{"compound": "orthorhombic BaBi2CuS4", "space_group": "Cmcm", "method": "r2SCAN+rVV10", "E above hull [meV per atom]": 109, "energy of cohesion [eV/atom]": 3.81, "density of states at the Fermi level [per eV per atom]": 0.15, "γ_band [mJ/(mol K²)]": 2.88, "volumetric mass density [g/cc]": 6.38, "formation energy per atom including spin-orbit coupling [eV/atom]": -0.804}
{"compound": "LaGaSi", "space_group": "Pmma", "method": "r2SCAN", "E above hull [meV per atom]": 13, "energy of cohesion [eV/atom]": 4.61, "density of states at the Fermi level [per eV per atom]": 0.24, "γ_band [mJ/(mol K²)]": 1.71, "volumetric mass density [g/cc]": 5.81}
{"compound": "VMoP2", "space_group": "Pmc21", "method": "r2SCAN", "E above hull [meV per atom]": 59, "energy of cohesion [eV/atom]": 5.03, "density of states at the Fermi level [per eV per atom]": 0.46, "γ_band [mJ/(mol K²)]": 4.32, "volumetric mass density [g/cc]": 6.17}
{"compound": "orthorhombic ErCoAg", "space_group": "Imma", "method": "PBEsol+DMFT", "γ_el [mJ/(mol K²)]": 14.946}
{"compound": "tetragonal ZrOS", "space_group": "P4/nmm", "method": "r2SCAN", "vibrational entropy S_vib at T = 50 K [J/(mol K)]": 2.1, "vibrational entropy S_vib at T = 100 K [J/(mol K)]": 11.7, "vibrational entropy S_vib at T = 200 K [J/(mol K)]": 37.2, "vibrational entropy S_vib at T = 298 K [J/(mol K)]": 59.4, "vibrational entropy S_vib at T = 600 K [J/(mol K)]": 106.2, "vibrational entropy S_vib at T = 1000 K [J/(mol K)]": 143.1}
{"compound": "orthorhombic VPt5", "space_group": "Cmmm", "system": "on the lattice of TiPt5", "method": "PBEsol+DMFT", "γ_el [mJ/(mol K²)]": 30.090}
{"compound": "hexagonal LaRh4B", "space_group": "P6/mmm", "method": "r2SCAN", "E above hull [meV per atom]": 45, "energy of cohesion [eV/atom]": 5.88, "density of states at the Fermi level [per eV per atom]": 0.99, "γ_band [mJ/(mol K²)]": 14.04, "volumetric mass density [g/cc]": 9.95}
{"compound": "TiCrN", "space_group": "P4/nmm", "system": "(100) surface, 5.9 Å film", "method": "PBEsol+DMFT", "γ_el [mJ/(mol K²)]": 20.025}